At the PBEsol level, Hf2Ge (I4/mcm) shows a conventional cell volume of 225.4 Å³ and a number of atoms in the cell of 12. At the AM05 level, rock-salt EuTe (Fm-3m) shows a cell volume (8 atoms) of 262.8 Å³.